Computed values

fluorite-type CoSi2 in Fm-3m / r2SCAN / direction-averaged coefficient of linear thermal expansion (CLTE) at 300 K: 8.2 ppm/K / linear thermal expansivity α averaged over the range 300–1000 K: 9.4 ppm/K / coefficient of thermal expansion at 300 K in the full quasiharmonic approximation: 8.5 ppm/K / electronic part of the thermal expansion: 0.1 ppm/K / average Gruneisen parameter at 300 K: 1.68 / thermal pressure coefficient at 300 K: 4.7 MPa/K; vs measured: linear thermal expansion coefficient 10.14 10⁻⁶/K
vanadium(110)–YLF(112) interface / r2SCAN+rVV10 / equilibrium interfacial distance d_0: 1.79 angstrom
BiGdO2S in Cm, No. 8 / SevenNet-l3i5 (machine-learned potential) / cell volume per atom: 20.6 Å3/atom
Sc5Al2Sb (scandium aluminum antimonide) in I4/mcm, No. 140 / r2SCAN / nearest-neighbour Sc–Al distance: 2.84 angstrom / nearest-neighbour Sc–Sb distance: 2.98 angstrom
AlV3O9 (aluminum vanadium oxide) in C2/c, No. 15 / Meep, on r2SCAN+rVV10 with the gap of HSE06 / ER of the wire-grid polarizer (WGP) at 193 nm: 23.7 dB / pass-axis transmittance of the wire grid at 193 nm: 29 %
ScCu2Si (scandium copper silicide) in Cmcm, No. 63 / r2SCAN / elastic stiffness constant C44: 65.0 GPa / elastic stiffness constant C55: 96.7 GPa / elastic stiffness constant C66: 52.6 GPa
Y2Ni2Sb in P4/mbm / r2SCAN / principal component of the electric field gradient at the antimony site: -18.0 ×10²¹ V/m² / EFG asymmetry parameter η at the Sb site: 0.00 / modulus of the antimony nuclear quadrupole coupling e²Qq/h: 236 MHz / highest pure quadrupole resonance frequency of antimony: 70.9 MHz
CsK2Hg2Br7 (cesium potassium mercury bromide) in I4/mmm, No. 139 / r2SCAN+rVV10 / avg. Bader charge (Cs): 0.87 e / avg. Bader charge (K): 0.88 e / avg. Bader charge (Hg): 0.76 e / avg. Bader charge (Br): -0.59 e
NiThF6 (nickel thorium fluoride) in Fm-3m, No. 225 / r2SCAN+U / formation energy from the elements: -3.55 eV per atom
molybdenum(110)–magnesium fluoride (100) interface / r2SCAN+rVV10 with HSE06 band edges / n-type Schottky barrier height: 2.68 eV
MnCoGe (manganese cobalt germanide) in P63mc, No. 186 / r2SCAN / incompressibility: 131 GPa
Sr-La-Pd compound Sr2LaPd in Cmcm, No. 63 / r2SCAN / Bader volume averaged over Sr sites: 27.2 Å³ / Bader volume averaged over La sites: 52.5 Å³ / Bader volume averaged over Pd sites: 44.7 Å³